Simulation summary

When monoclinic germanium arsenide [C2/m] is calculated with HSE06 + SOC, the undoped Seebeck coefficient at 600 K in the density-of-states scattering model is -569 uV/K and the undoped Seebeck coefficient at 900 K in the density-of-states scattering model is -196 uV/K.
We ran DFT (r2SCAN) on AlPt$_4$Sr$_2$Si$_3$ [P-4m2] and found that its L* is 80, its colour parameter a* is 0.00, its CIELAB b* is 8 and its chroma in the CIE L*a*b* colour space is 8.
When YPt7Sb2 [I4/mmm] is calculated with DFT (r2SCAN), the ρ × λ (worst axis) is 19.8 ×10⁻¹⁶ Ω m².
We ran r2SCAN+rVV10 on NpFr$_3$Cl$_6$ [C2/m] and found that its Np-projected spin moment magnitude from a calculation with spin-orbit coupling is 3.55 μB and its total spin magnetic moment with spin-orbit coupling is 3.88 μB per formula unit.
When tetragonal SmNi₂As₂ [P4/nmm, no. 129] is calculated with DFT (r2SCAN), the per-atom electron population of the occupied Sm(5d) states is 2.3, the per-atom electron population of the occupied Ni(3d) states is 8.9, the occupied Ni 3d band center relative to the Fermi level is -2.22 eV, the per-atom electron population of the occupied As(4s) states is 1.6, the occupied As 4s band center relative to the Fermi level is -12.00 eV and the per-atom electron population of the occupied As(4p) states is 3.7.
When Mg3MoN4 [Pmn21] is calculated with DFT (r2SCAN), the Mg-projected mean phonon frequency is 317 1/cm, the Mo-projected mean phonon frequency is 288 1/cm and the N-projected mean phonon frequency is 542 1/cm.
We ran r2SCAN with HSE06 band edges on V on Zr's site in Na2Cu2ZrS4 [C2/m] and found that its N$_{unpaired}$ (q = -1) is 2.
When NaCu2PSe4 [I-42m] is calculated with DFT (r2SCAN), the average volume of sodium atoms by Bader partitioning is 10.1 Å³, the average volume of copper atoms by Bader partitioning is 16.0 Å³, the average volume of phosphorus atoms by Bader partitioning is 15.5 Å³ and the average volume of selenium atoms by Bader partitioning is 30.3 Å³.
When skutterudite Sn3Ir2S3 [R-3] is calculated with hybrid DFT (HSE06), the calculated smallest valence-to-conduction band separation at the same k-point is 1.36 eV.
When ZrSiAs [Pnma] is calculated with DFT (r2SCAN), the average volume of zirconium atoms by Bader partitioning is 13.9 Å³, the average volume of silicon atoms by Bader partitioning is 17.6 Å³ and the average volume of arsenic atoms by Bader partitioning is 23.0 Å³.
We ran DFT (r2SCAN) on W$_8$Zr$_3$Hf [R3m] and found that its Im ε$_{inter}$ at ħω = 3 eV is 19 and its Im ε$_{inter}$ at ħω = 5 eV is 12.
We ran DFT (PBEsol) on GaIrS [Pmn2$_1$] and found that its CBM effective mass is 0.54 m₀.
We ran DFT (r2SCAN) on VGaMn$_3$Se$_8$ [R3m] and found that its magnetization M is 0.00 μB per atom.
We ran GAM on WInLaO$_6$ [P312] and found that its calculated minimum direct energy gap is 2.784 eV.
When SnZnCu$_2$Se$_3$Te [Cm] (under biaxial strain of +2.4% in the (001) plane) is calculated with WC, the N(E) within ~0.2 eV of E$_F$ is 0.091 states/eV per atom.
We ran DFT (r2SCAN) on the (101) surface of Ag2BeSiSe4 [I-4] and found that its γ$_{surf}$ is 0.36 J/m².